DFT results

Formula & Space group & System & Theory & Remark & Result \\
\hline
Fm-3m PbTe(100) on Pn-3m SiC2N4(100) & - & - & r2SCAN+rVV10 with HSE06 band edges & - & valence band step from SiC$_{2}$N$_{4}$ to PbTe 2.21 eV \\
Ca$_{3}$NiTi$_{8}$F$_{40}$ (calcium nickel titanium fluoride) & P1 & (011) surface & PBEsol & - & surface energy 0.14 J m-2 \\
Ca2Zn2Ge & C2/m & - & r²SCAN & metallic, and in good metals electrons carry most of the heat & K/G 1.49; longitudinal sound velocity 4.69 km s⁻¹; shear wave velocity 2.79 km s⁻¹; mean acoustic wave velocity 3.09 km s⁻¹; Debye temperature 326 K; amorphous limit of the lattice thermal conductivity 0.72 W m-1 K-1 \\
Ca$_{2}$GaTaO$_{6}$ (calcium gallium tantalum oxide) & P2$_{1}$/c & - & r²SCAN & - & B$_{0}$ 185 GPa \\
Sr2Pt5Ga4 & Fmmm & - & r²SCAN & - & elastic constant C$_{11}$ 220 GPa; elastic constant C$_{12}$ 64.1 GPa; elastic constant C$_{13}$ 96.9 GPa; elastic constant C$_{22}$ 140 GPa; elastic constant C$_{23}$ 75.5 GPa; elastic constant C$_{33}$ 202 GPa \\
ZrTiZn4 & F-43m & neutral Zr vacancy, 24-atom cell, from the pure elements & HSE06 & doubtful: it includes the strain energy of another functional's geometry & formation energy 2.79 eV \\
Tl2AlF5 & Cmcm & electrons & HSE06+SOC & - & Seebeck coefficient at 300 K and a carrier concentration of 1e+18 cm⁻³ -491 uV/K; Seebeck coefficient at 300 K and a carrier concentration of 1e+19 cm⁻³ -297 uV/K; Seebeck coefficient at 300 K and a carrier concentration of 1e+20 cm⁻³ -129 uV/K; Seebeck coefficient at 300 K and a carrier concentration of 1e+21 cm⁻³ -35 uV/K \\
Cu$_{4}$AuZn$_{4}$ intermetallic & I4/mmm & - & r²SCAN & - & V/N 13.1 Å³/atom \\
CuPtO$_{2}$ (copper platinum oxide) & Pmna & - & r2SCAN and HSE06 & - & highest infrared-active longitudinal optical mode frequency 655 1/cm \\
MoNb$_{2}$N$_{3}$ (molybdenum niobium nitride) & Cm & - & PBEsol & - & formation energy per atom -1.07 eV/atom \\
tetragonal Mo$_{5}$Si$_{3}$(101)/orthorhombic TlF(100) stack & - & - & r2SCAN+rVV10 & this method failed a lab check: work of separation & work of separation 0.92 J m-2 \\
TaWAl$_{2}$ intermetallic & Pm & - & r²SCAN & - & plasma energy 4.73 eV; root mean square (RMS) electron velocity on the Fermi surface 6.18 ×10⁵ m/s; product of electrical resistivity ρ and carrier mean free path λ 14.2 ×10⁻¹⁶ Ω m²; minimum plasma energy ħω_p 4.39 eV; maximum Drude plasma frequency 5.25 eV; best-axis ρλ 11.9 ×10⁻¹⁶ Ω m² \\